When monoclinic B$_4$NP$_2$As (#6) is calculated with GFN1-xTB (tight binding), the unit cell volume is 85.23 Å³ and the number of formula units Z is 1.
We ran PET-MAD-S 1.6 (machine-learned potential) on cubic Li$_2$AgPd (#225) and found that its cell volume V (Z = 4) is 224.1 Å³ and its volume per atom is 14.01 Å³.
When orthorhombic Sn$_5$C$_4$O (#71) is calculated with HSE, the unit-cell volume (Z = 2) is 273.5 Å³.
When tetragonal Sc$_6$AlSn (#123) is calculated with r²SCAN, the conventional cell volume is 178.4 Å³ and the number of formula units Z is 1.
When Be12Ti (I4/mmm) is calculated with PET-OMat-S (machine-learned potential), the cell volume V (26 atoms) is 222.9 Å³ and the volume per atom is 8.575 Å³.
When tetragonal Sc$_5$PSe$_4$ (#87) is calculated with r²SCAN, the volume of the unit cell (20 atoms) is 404.7 Å³ and the volume per atom is 20.23 Å³.
We ran WC on hexagonal AgCl (#186) and found that its unit-cell volume is 102.4 Å³ and its number of atoms in the cell is 4.
We ran r²SCAN on tetragonal BaNiSnSe$_2$S$_2$ (#125) and found that its unit cell volume (28 atoms) is 806.1 Å³ and its volume per atom is 28.79 Å³.
We ran MACE-MPA-0 (machine-learned potential) on rhombohedral Fe$_2$Co$_2$Pt (#160) and found that its volume of the conventional unit cell (hexagonal axes, 15 atoms) is 191.0 Å³ and its volume per atom is 12.73 Å³.
When rhombohedral ordered Ba$_{0.5}$Sr$_{0.5}$SeO$_3$ (#148) is calculated with GGA-PBEsol, the cell volume V (hexagonal axes, 30 atoms) is 528.1 Å³.
We ran PET-OMat-S (machine-learned potential) on tetragonal BaSrNiAsO$_6$ (#129) and found that its volume of the unit cell is 251.9 Å³ and its number of formula units Z is 2.
We ran r2SCAN+D3(BJ) on monoclinic Cu$_2$MgSiO$_4$ (#12) and found that its unit cell volume is 159.7 Å³, its number of formula units Z is 2 and its volume per atom is 9.980 Å³.
We ran PET-OMAD-S+D3(BJ) (machine-learned potential) on rhombohedral LiNbS$_3$ (#161) and found that its cell volume V (hexagonal axes, Z = 6) is 533.5 Å³.
We ran EAM (force field) on L11 NiCu and found that its conventional cell volume (hexagonal axes) is 67.96 Å³, its number of formula units Z is 3 and its volume per atom is 11.33 Å³.
We ran r2SCAN+U on Cu2CrO4 (Fd-3m) and found that its unit cell volume is 561.7 Å³ and its number of atoms in the cell is 56.
When orthorhombic NaLaPb$_2$O$_6$ (#38) is calculated with vdW-DF-cx, the volume of the conventional unit cell is 310.6 Å³, the number of atoms in the cell is 20 and the volume per atom is 15.53 Å³.
When monoclinic W$_2$HfSnS$_8$ (#12) is calculated with GGA-PBEsol, the volume of the unit cell is 499.9 Å³, the number of formula units Z is 2 and the volume per atom is 20.83 Å³.
When tetragonal Mg$_2$Ag$_6$In (#139) is calculated with r²SCAN, the unit-cell volume (Z = 2) is 326.3 Å³.
We ran r²SCAN on tetragonal Rb$_2$CrCl$_4$ (#139) and found that its conventional cell volume (14 atoms) is 403.9 Å³.
We ran GGA-PBEsol on YRu2GeC (Cmcm) and found that its unit-cell volume is 305.2 Å³, its number of formula units Z is 4 and its volume per atom is 15.26 Å³.
When rhombohedral CaPdBr$_6$ (#148) is calculated with rev-vdW-DF2, the unit cell volume (hexagonal axes, 24 atoms) is 675.1 Å³.
When monoclinic Sc$_2$In$_2$Al$_2$GaN$_7$ (#8) is calculated with HSE, the volume of the conventional unit cell is 298.1 Å³ and the number of atoms in the cell is 28.
When cubic ScAu (#221) is calculated with PET-OMATPES (a learned potential that was trained on r2SCAN), at its own relaxed structure and not DFT's, the unit-cell volume is 38.96 Å³, the number of formula units Z is 1 and the volume per atom is 19.48 Å³.
When MgSc2MnO6 (R-3) is calculated with CHGNet 0.3.0 (machine-learned potential), the unit cell volume (hexagonal axes, Z = 3) is 331.0 Å³.
When tetragonal Ca$_3$In$_4$N$_3$ (#139) is calculated with r2SCAN+rVV10, the unit cell volume is 376.0 Å³ and the number of formula units Z is 2.
When orthorhombic LuInO$_3$ (#62) is calculated with GGA-PBEsol, the volume of the unit cell (20 atoms) is 251.1 Å³.
When NaAlSi3O8 (P-1) is calculated with r²SCAN, the volume of the conventional unit cell (Z = 2) is 331.2 Å³ and the volume per atom is 12.74 Å³.
When hexagonal TaWCo$_6$ (#187) is calculated with EAM (force field), the volume of the conventional unit cell (8 atoms) is 97.32 Å³.
We ran PET-OMAD-S+D3(BJ) (machine-learned potential) on Y3Sc2InN6 (Cm) and found that its cell volume V is 304.4 Å³ and its number of formula units Z is 2.
We ran r²SCAN on hcp Cu and found that its conventional cell volume (2 atoms) is 22.90 Å³ and its volume per atom is 11.45 Å³.
When monoclinic MnNbTe$_4$ (#10) is calculated with r2SCAN+rVV10, the conventional cell volume is 166.1 Å³ and the number of formula units Z is 1.
When monoclinic Hf$_5$C$_4$N (#12) is calculated with PET-MAD-S 1.6 (machine-learned potential), the conventional cell volume is 246.6 Å³ and the number of formula units Z is 2.